Al4N3As in Pmm2, #25 was studied in PBEsol, where its lowest optical phonon at the zone centre (negative if imaginary) equals 126.2 cm⁻¹. Within PBEsol, In2AuAg in Fm-3m is found to have a lowest optical phonon at the zone centre (negative if imaginary) of 60.28 cm⁻¹. Within MACE-MPA-0 (machine-learned potential), IrCa2O4 in I4/mmm, #139 is found to have a lowest optical phonon at the zone centre (negative if imaginary) of -58.93 cm⁻¹. Within r²SCAN, Al2GaInN4 in I-42m, #121 (+2.4% biaxial (001) strain at constant perpendicular cell length) is found to have a lowest optical phonon at the zone centre (negative if imaginary) of 173.2 cm⁻¹.